NbTiSSe$_3$ (#156) by GFN1-xTB (tight binding) (remark: doubtful: it relaxed to a cell whose proportions differ from the given one's by over 8%) → volume of the unit cell 106.8 Å³, number of atoms in the cell 6
NaCuClI (#123) by DFT (PBEsol) → cell volume (Z = 1) 92.34 Å³, volume per atom 23.08 Å³
SiGe (P3m1) by optB88-vdW → cell volume 131.6 Å³, number of atoms in the cell 6
K$_2$ZnSi$_2$O$_6$ (#20) by DFT-LDA → unit cell volume 594.0 Å³, number of atoms in the cell 44, volume per atom 13.50 Å³
PbGe$_9$ (#160) by WC → unit-cell volume (hexagonal axes) 757.4 Å³, number of formula units Z 3, volume per atom 25.25 Å³
GaBNAs (#187) by PBE+D3(BJ) → conventional cell volume 67.21 Å³, number of atoms in the cell 4, volume per atom 16.80 Å³
CoReO₄Br (R3m) by r2SCAN meta-GGA → unit-cell volume (hexagonal axes) 432.0 Å³, number of formula units Z 3
CdHgZn$_5$Se$_7$ (#160) by MACE-MPA-0+D3(BJ) (machine-learned potential) → cell volume (hexagonal axes, 42 atoms) 1029 Å³
chalcopyrite copper aluminum disulfide (#122) by DFT (PBE) → volume of the conventional unit cell (Z = 4) 300.5 Å³
LaTaN2 (P4/nmm) by DFT (PBE) → unit cell volume 126.0 Å³, number of formula units Z 2, volume per atom 15.75 Å³
dicalcium ferrite (Ca$_2$Fe$_2$O$_5$) (#62) by BEEF-vdW → unit-cell volume (Z = 4) 461.5 Å³, volume per atom 12.82 Å³
germanium diselenide (GeSe$_2$) (#60) by MACE-MPA-0 (machine-learned potential) (remark: doubtful: it relaxed to a cell whose proportions differ from the given one's by over 8%) → conventional cell volume 306.4 Å³, number of formula units Z 4
LaAl$_2$N$_3$ (#36) by r2SCAN meta-GGA → unit cell volume 316.3 Å³, number of formula units Z 4, volume per atom 13.18 Å³
Re2S3Se (P3m1) by DFT-LDA → unit cell volume 101.2 Å³, number of formula units Z 1
Cs$_2$LiCoI$_6$ (#164) by r2SCAN meta-GGA → cell volume 391.9 Å³, number of atoms in the cell 10
Dy$_3$Ni$_7$Ge$_4$ (#58) by DFT (PBE) → unit cell volume 433.2 Å³, number of atoms in the cell 28
Ag$_3$Pd$_5$Ni$_2$ (#6) by SevenNet-0 (machine-learned potential) → cell volume (10 atoms) 152.9 Å³
Hf$_2$Ti$_2$C$_3$ (#139) by DFT (PBEsol) → unit-cell volume (14 atoms) 177.9 Å³, volume per atom 12.71 Å³
In$_3$GaAl$_2$As$_6$ (#156) by r2SCAN meta-GGA → unit cell volume (12 atoms) 307.3 Å³
Sr$_5$Ca (#123) by PET-MAD-S 1.6 (machine-learned potential) (remark: doubtful: it relaxed to a cell whose proportions differ from the given one's by over 8%) → cell volume V 322.0 Å³, number of formula units Z 1
Ba$_2$InF$_7$ (#14) by r2SCAN meta-GGA → volume of the unit cell 643.2 Å³, number of formula units Z 4
LaIn$_3$ (#166) by r2SCAN meta-GGA → cell volume (hexagonal axes, 12 atoms) 325.1 Å³
Mg$_5$OsTe$_{36}$O$_{78}$ (#143) by r2SCAN meta-GGA → volume of the unit cell 1726 Å³, number of formula units Z 1
CsIF$_2$ (#166) by PET-MAD-S 1.6 (machine-learned potential) → unit cell volume (hexagonal axes, Z = 3) 397.6 Å³
WC-type molybdenum mononitride (#187) by DFT (PBEsol) → unit cell volume (2 atoms) 19.83 Å³
BaCaMg (#107) by PET-OMAD-S (machine-learned potential) → unit cell volume (Z = 2) 236.9 Å³
La$_3$Al$_4$ (#63) by r2SCAN meta-GGA → unit cell volume 789.9 Å³, number of formula units Z 4
SrAgOF (#129) by WC → cell volume V (8 atoms) 121.7 Å³, volume per atom 15.21 Å³
B-vanadium pentoxide by r2SCAN meta-GGA → volume of the unit cell 285.2 Å³, number of atoms in the cell 28
Ca$_2$RhH$_6$ (#139) by r2SCAN meta-GGA → unit cell volume (18 atoms) 174.8 Å³
PdAu (#166) by DFT (PBE) → cell volume (hexagonal axes) 100.4 Å³, number of formula units Z 3
Ag$_2$PdTaSe$_4$ (#121) by DFT (PBE) → volume of the unit cell 420.5 Å³, number of atoms in the cell 16